Simulation summary

r²SCAN run on Fe3Rh2Pd3 (space group Pmmm) finished: total magnetic moment per formula unit = 13.02 μB
r²SCAN run on CrFe3Si4 (space group R3) (remark: other calculations of this phase find no net moment) finished: net magnetic moment = 5.53 μB per formula unit
r²SCAN+U run on Rb2NaNpBr6 (space group P21/c) finished: magnetic moment = 4.0 μB per formula unit
r²SCAN+rVV10 run on CaHgCl4 (space group Pc) finished: net magnetic moment = 0.00 μB/formula unit
r²SCAN run on MnIrSn (space group Cmcm) finished: total magnetic moment = 0.00 μB per formula unit
GGA-PBEsol run on NiPt (space group Amm2) (remark: another spin order may be lower) finished: magnetic moment = 1.09 μB per formula unit
r²SCAN+U run on CaCr(PO4)2 (space group C2/m) (remark: the magnetic order is undecided) finished: total magnetic moment per formula unit = 2.00 μB
r²SCAN run on KFeTa2O6 (space group Fm-3m) (remark: not the ground state; doubtful: the run may have ended in a false, metastable or unconverged electronic or spin state) finished: total spin moment = 3.32 μB/formula unit
TASK run on W2CrTe4Se2 (space group P3m1) (remark: another spin order may be lower) finished: total spin moment = 2.08 μB/formula unit
r²SCAN+U+rVV10 run on TlNiRhCl6 (space group P312) finished: magnetic moment = 0.00 μB/formula unit
HSEsol run on L21 Co2TiSn finished: magnetic moment = 2.0 μB/formula unit
r²SCAN run on Ca2RhSi (space group Pmc21) finished: total magnetization per formula unit = 0.00 Bohr magnetons
HSE run on FeNbS2Se2 (space group P-6m2) (remark: another spin order may be lower) finished: net moment = 2.75 μB/formula unit
GGA-PBE run on Na3POS3 (space group Cmc21) finished: net moment per formula unit = 0.00 μB
DFT-LDA run on Fe2CoMn (space group P4/mmm) finished: net magnetic moment = 0.00 μB per formula unit
HSE run on Li2Nb4O11 (space group C2/c) finished: net moment = 0.00 μB/formula unit
r²SCAN run on NaGdCd10O8S4 (space group P1) (remark: the magnetic order is undecided) finished: net magnetic moment = 7.00 μB per formula unit
PBE+U run on K2Co2Zn4O7 (space group Pnnm) finished: net moment per formula unit = 0.00 μB
r²SCAN run on NaZn(CO3)2 (space group R-3) finished: net moment = 1.0 μB/formula unit
HISS run on Gd6GeTe3Se2 (space group C2/m) (remark: not the ground state) finished: magnetic moment = 43.60 μB/formula unit
r²SCAN run on Ca3Sn5 (space group P-62m) finished: magnetic moment = 0.00 μB per formula unit
r²SCAN run on Ni3TeO6 (space group R-3) finished: total magnetic moment = 0.00 μB per formula unit
r²SCAN+rVV10 run on Y2O2(O2) (space group C2/m) finished: magnetic moment per formula unit = 0.00 μB
r²SCAN+rVV10 run on Sr2CeI6 (space group C2/m) finished: net magnetic moment = 2.00 μB/formula unit
r²SCAN run on Ir4NiCu5 (space group P3m1) (remark: another spin order may be lower) finished: magnetic moment per formula unit = 0.85 μB
r²SCAN run on CaMn(BO3)2 (space group R-3) finished: net moment = 0.00 μB/formula unit
r²SCAN+rVV10 run on Ac3MgIr (space group Imm2) finished: magnetic moment per formula unit = 0.00 μB
GGA-PBE run on TiVSb (space group P63/mmc) finished: magnetic moment = 0.00 μB per formula unit
r²SCAN-L run on FeNi4Zn3 (space group P4/mmm) (remark: other calculations of this phase find no net moment) finished: total magnetic moment = 3.57 μB per formula unit
r²SCAN run on L21 Fe2TiSn finished: total spin moment = 0.00 μB/formula unit
GGA-PBE run on Fe23B3C3 (space group R3m) finished: total magnetization per formula unit = 47.79 Bohr magnetons
r²SCAN run on ZrBr2 (space group P63/mmc) finished: net moment per formula unit = 0.00 μB